r²SCAN+SOC run on silver(I) fluoride (P63/mmc, #194) finished: unit cell volume = 56.61 Å³, number of atoms in the cell = 4
DFT-PBEsol run on Y2PBi (P4/nmm, #129) finished: cell volume V (8 atoms) = 233.8 Å³, volume per atom = 29.22 Å³
DFT-r2SCAN run on Sn2Ni9Cr (P4/mmm, #123) finished: volume of the conventional unit cell = 144.0 Å³, number of formula units Z = 1
MACE-MPA-0 (machine-learned potential) run on PuAl3 (R-3m) (remark: not the ground state) finished: cell volume V (hexagonal axes) = 698.3 Å³, number of atoms in the cell = 36, volume per atom = 19.40 Å³